Simulation summary

| compound | space group | theory | result |
|---|---|---|---|
| CsAgHfCl6 | P-31c | r2SCAN+rVV10 | EFG tensor eigenvalue Vzz for Hf -1.97 ×10²¹ V/m²; EFG asymmetry parameter η at the Hf site 0.00; Hf quadrupolar coupling magnitude 161 MHz; highest zero-field quadrupole resonance frequency of the Hf nuclei 34.4 MHz; EFG tensor eigenvalue Vzz for Cl 5.73 ×10²¹ V/m²; EFG asymmetry parameter η at the Cl site 0.68 |
| Ti4Sb2P | Pbam | r²SCAN | EFG tensor eigenvalue Vzz for Sb 8.64 ×10²¹ V/m²; EFG asymmetry parameter η at the Sb site 0.91; Sb quadrupolar coupling magnitude 113 MHz; highest zero-field quadrupole resonance frequency of the Sb nuclei 30.4 MHz; EFG tensor eigenvalue Vzz for P -1.58 ×10²¹ V/m²; EFG asymmetry parameter η at the P site 0.58 |
| Mg2NbIr2 | Cmmm | r²SCAN | EFG tensor eigenvalue Vzz for Mg 1.02 ×10²¹ V/m²; EFG asymmetry parameter η at the Mg site 0.50; Mg quadrupolar coupling magnitude 4.89 MHz; highest zero-field quadrupole resonance frequency of the Mg nuclei 1.40 MHz; EFG tensor eigenvalue Vzz for Nb 0.48 ×10²¹ V/m² |
| C30H32Cl2Cu2N6O2S2 | C2/m | r2SCAN+rVV10 | EFG tensor eigenvalue Vzz for Cl -6.60 ×10²¹ V/m²; EFG asymmetry parameter η at the Cl site 0.34; Cl quadrupolar coupling magnitude 13.0 MHz; highest zero-field quadrupole resonance frequency of the Cl nuclei 6.65 MHz |
| La2W2Si2C | C2/m | r²SCAN | EFG tensor eigenvalue Vzz for Si 3.41 ×10²¹ V/m²; EFG asymmetry parameter η at the Si site 0.16; EFG tensor eigenvalue Vzz for C -3.12 ×10²¹ V/m²; EFG asymmetry parameter η at the C site 0.53 |
| Sr2SnSe3 | C2/c | r2SCAN+rVV10 | EFG tensor eigenvalue Vzz for Sr -0.96 ×10²¹ V/m²; EFG asymmetry parameter η at the Sr site 0.57; Sr quadrupolar coupling magnitude 7.10 MHz; highest zero-field quadrupole resonance frequency of the Sr nuclei 1.15 MHz; EFG tensor eigenvalue Vzz for Sn -9.52 ×10²¹ V/m²; EFG asymmetry parameter η at the Sn site 0.05 |
| C13H10N4O | P-1 | r2SCAN+rVV10 | EFG tensor eigenvalue Vzz for O -14.0 ×10²¹ V/m²; EFG asymmetry parameter η at the O site 0.41; O quadrupolar coupling magnitude 8.68 MHz; highest zero-field quadrupole resonance frequency of the O nuclei 2.53 MHz |
| Ca2Ni3RuSi4 | P-4m2 | r²SCAN | EFG tensor eigenvalue Vzz for Ca 0.48 ×10²¹ V/m²; EFG asymmetry parameter η at the Ca site 0.54; Ca quadrupolar coupling magnitude 0.472 MHz; highest zero-field quadrupole resonance frequency of the Ca nuclei 0.098 MHz; EFG tensor eigenvalue Vzz for Ru 2.79 ×10²¹ V/m²; EFG asymmetry parameter η at the Ru site 0.00 |
| Fe2PdAu | P4/mmm | r²SCAN | EFG tensor eigenvalue Vzz for Fe 5.50 ×10²¹ V/m²; EFG asymmetry parameter η at the Fe site 0.28; EFG tensor eigenvalue Vzz for Pd 0.76 ×10²¹ V/m²; EFG asymmetry parameter η at the Pd site 0.00; Pd quadrupolar coupling magnitude 12.1 MHz; highest zero-field quadrupole resonance frequency of the Pd nuclei 3.62 MHz |
| La3BiS6 | Cmc21 | r2SCAN+rVV10 | EFG tensor eigenvalue Vzz for Bi 10.2 ×10²¹ V/m²; EFG asymmetry parameter η at the Bi site 0.99; Bi quadrupolar coupling magnitude 104 MHz; highest zero-field quadrupole resonance frequency of the Bi nuclei 15.9 MHz |
| SrBiAs | Cmcm | r2SCAN+rVV10 | EFG tensor eigenvalue Vzz for Sr -0.68 ×10²¹ V/m²; EFG asymmetry parameter η at the Sr site 0.88; Sr quadrupolar coupling magnitude 4.99 MHz; highest zero-field quadrupole resonance frequency of the Sr nuclei 0.777 MHz; EFG tensor eigenvalue Vzz for Bi -87.5 ×10²¹ V/m²; EFG asymmetry parameter η at the Bi site 0.03 |
| Ba2Pd2Sn | Immm | r²SCAN | EFG tensor eigenvalue Vzz for Ba -9.81 ×10²¹ V/m²; EFG asymmetry parameter η at the Ba site 0.59; Ba quadrupolar coupling magnitude 56.0 MHz; highest zero-field quadrupole resonance frequency of the Ba nuclei 29.6 MHz; EFG tensor eigenvalue Vzz for Pd 9.94 ×10²¹ V/m²; EFG asymmetry parameter η at the Pd site 0.36 |
| Cs2TcOF5 | I4mm | r²SCAN | EFG tensor eigenvalue Vzz for Cs -1.33 ×10²¹ V/m²; EFG asymmetry parameter η at the Cs site 0.12; Cs quadrupolar coupling magnitude 0.110 MHz; highest zero-field quadrupole resonance frequency of the Cs nuclei 0.024 MHz; EFG tensor eigenvalue Vzz for Tc 15.7 ×10²¹ V/m²; EFG asymmetry parameter η at the Tc site 0.07 |
| Ba2SnGe3 | Fmmm | r²SCAN | EFG tensor eigenvalue Vzz for Sn -18.3 ×10²¹ V/m²; EFG asymmetry parameter η at the Sn site 0.43 |
| C6H8ClNO3 | P21/c | r2SCAN+rVV10 | EFG tensor eigenvalue Vzz for N 1.85 ×10²¹ V/m²; EFG asymmetry parameter η at the N site 0.10; N quadrupolar coupling magnitude 0.914 MHz; highest zero-field quadrupole resonance frequency of the N nuclei 0.707 MHz; EFG tensor eigenvalue Vzz for Cl 2.84 ×10²¹ V/m²; EFG asymmetry parameter η at the Cl site 0.86 |
| Cu6MgOF11 | P1 | r2SCAN+U | EFG tensor eigenvalue Vzz for Mg 1.17 ×10²¹ V/m²; EFG asymmetry parameter η at the Mg site 0.94; Mg quadrupolar coupling magnitude 5.63 MHz; highest zero-field quadrupole resonance frequency of the Mg nuclei 1.50 MHz; EFG tensor eigenvalue Vzz for O -5.48 ×10²¹ V/m²; EFG asymmetry parameter η at the O site 0.64 |
| RuPtGa2 | P4/mmm | r²SCAN | EFG tensor eigenvalue Vzz for Ru 3.14 ×10²¹ V/m²; EFG asymmetry parameter η at the Ru site 0.00; Ru quadrupolar coupling magnitude 35.0 MHz; highest zero-field quadrupole resonance frequency of the Ru nuclei 10.5 MHz; EFG tensor eigenvalue Vzz for Ga 3.23 ×10²¹ V/m²; EFG asymmetry parameter η at the Ga site 0.24 |
| Mg2InSn2 | P4/mbm | r²SCAN | EFG tensor eigenvalue Vzz for Mg 0.55 ×10²¹ V/m²; EFG asymmetry parameter η at the Mg site 0.16; Mg quadrupolar coupling magnitude 2.65 MHz; highest zero-field quadrupole resonance frequency of the Mg nuclei 0.790 MHz; EFG tensor eigenvalue Vzz for In -5.69 ×10²¹ V/m²; EFG asymmetry parameter η at the In site 0.00 |
| Mg2RhBi2 | I41/amd | r2SCAN+rVV10 | EFG tensor eigenvalue Vzz for Mg -2.67 ×10²¹ V/m²; EFG asymmetry parameter η at the Mg site 0.01; Mg quadrupolar coupling magnitude 12.9 MHz; highest zero-field quadrupole resonance frequency of the Mg nuclei 3.86 MHz; EFG tensor eigenvalue Vzz for Rh 2.06 ×10²¹ V/m²; EFG asymmetry parameter η at the Rh site 0.00 |
| Ag6Au2Zn | C2/m | r²SCAN | EFG tensor eigenvalue Vzz for Zn 3.82 ×10²¹ V/m²; EFG asymmetry parameter η at the Zn site 0.72; Zn quadrupolar coupling magnitude 11.3 MHz; highest zero-field quadrupole resonance frequency of the Zn nuclei 3.12 MHz |
| Sr2YNi2AlO7 | Ima2 | r2SCAN+U | EFG tensor eigenvalue Vzz for Sr 3.81 ×10²¹ V/m²; EFG asymmetry parameter η at the Sr site 0.67; Sr quadrupolar coupling magnitude 28.1 MHz; highest zero-field quadrupole resonance frequency of the Sr nuclei 4.51 MHz; EFG tensor eigenvalue Vzz for Y -3.87 ×10²¹ V/m²; EFG asymmetry parameter η at the Y site 0.07 |
| YFeRhGe2 | I-4m2 | r²SCAN | EFG tensor eigenvalue Vzz for Ge 5.97 ×10²¹ V/m²; EFG asymmetry parameter η at the Ge site 0.44; Ge quadrupolar coupling magnitude 28.3 MHz; highest zero-field quadrupole resonance frequency of the Ge nuclei 4.64 MHz |
| FeNiPdPt | I-4m2 | r²SCAN | EFG tensor eigenvalue Vzz for Fe -2.59 ×10²¹ V/m²; EFG asymmetry parameter η at the Fe site 0.00; EFG tensor eigenvalue Vzz for Ni 1.49 ×10²¹ V/m²; EFG asymmetry parameter η at the Ni site 0.00; Ni quadrupolar coupling magnitude 5.83 MHz; highest zero-field quadrupole resonance frequency of the Ni nuclei 2.91 MHz |
| Na2CoPdO4 | P2/m | r2SCAN+U | EFG tensor eigenvalue Vzz for Co 3.41 ×10²¹ V/m²; EFG asymmetry parameter η at the Co site 0.28; Co quadrupolar coupling magnitude 34.7 MHz; highest zero-field quadrupole resonance frequency of the Co nuclei 7.37 MHz |
| HfPdAu4 | C2/m | r²SCAN | EFG tensor eigenvalue Vzz for Hf 11.4 ×10²¹ V/m²; Hf quadrupolar coupling magnitude 933 MHz; highest zero-field quadrupole resonance frequency of the Hf nuclei 200 MHz; EFG tensor eigenvalue Vzz for Pd 15.2 ×10²¹ V/m²; EFG asymmetry parameter η at the Pd site 0.10 |
| C11H11NO5Zn | P-1 | r2SCAN+rVV10 | EFG tensor eigenvalue Vzz for N -6.86 ×10²¹ V/m²; EFG asymmetry parameter η at the N site 0.09; N quadrupolar coupling magnitude 3.39 MHz; highest zero-field quadrupole resonance frequency of the N nuclei 2.62 MHz; EFG tensor eigenvalue Vzz for Zn 5.69 ×10²¹ V/m²; EFG asymmetry parameter η at the Zn site 0.14 |
| Ba3CaGe2O6 | P-3m1 | r²SCAN | EFG tensor eigenvalue Vzz for Ca -0.95 ×10²¹ V/m²; EFG asymmetry parameter η at the Ca site 0.00; Ca quadrupolar coupling magnitude 0.932 MHz; highest zero-field quadrupole resonance frequency of the Ca nuclei 0.200 MHz; EFG tensor eigenvalue Vzz for Ge -17.0 ×10²¹ V/m²; EFG asymmetry parameter η at the Ge site 0.00 |
| Ca5Pt2Ag | I4/mcm | r²SCAN | EFG tensor eigenvalue Vzz for Ag -3.97 ×10²¹ V/m²; EFG asymmetry parameter η at the Ag site 0.00 |
| CsRbGeSe2S | C2/m | r2SCAN+rVV10 | EFG tensor eigenvalue Vzz for Cs 5.19 ×10²¹ V/m²; EFG asymmetry parameter η at the Cs site 0.60; Cs quadrupolar coupling magnitude 0.430 MHz; highest zero-field quadrupole resonance frequency of the Cs nuclei 0.089 MHz; EFG tensor eigenvalue Vzz for Rb 2.77 ×10²¹ V/m²; EFG asymmetry parameter η at the Rb site 0.01 |
| NaTlCaO3 | P21/m | r²SCAN | EFG tensor eigenvalue Vzz for Na -0.20 ×10²¹ V/m²; EFG asymmetry parameter η at the Na site 0.29; Na quadrupolar coupling magnitude 0.503 MHz; highest zero-field quadrupole resonance frequency of the Na nuclei 0.255 MHz; EFG tensor eigenvalue Vzz for Tl 13.1 ×10²¹ V/m²; EFG asymmetry parameter η at the Tl site 0.85 |
| BaYON | Pca21 | r²SCAN | EFG tensor eigenvalue Vzz for O 0.87 ×10²¹ V/m²; EFG asymmetry parameter η at the O site 0.79; O quadrupolar coupling magnitude 0.539 MHz; highest zero-field quadrupole resonance frequency of the O nuclei 0.148 MHz; EFG tensor eigenvalue Vzz for N -1.15 ×10²¹ V/m²; EFG asymmetry parameter η at the N site 0.95 |
| Ca6YSe8 | Fm-3m | r2SCAN+rVV10 | EFG tensor eigenvalue Vzz for Ca -0.21 ×10²¹ V/m²; EFG asymmetry parameter η at the Ca site 0.13; Ca quadrupolar coupling magnitude 0.203 MHz; highest zero-field quadrupole resonance frequency of the Ca nuclei 0.043 MHz; EFG tensor eigenvalue Vzz for Y 0.00 ×10²¹ V/m² |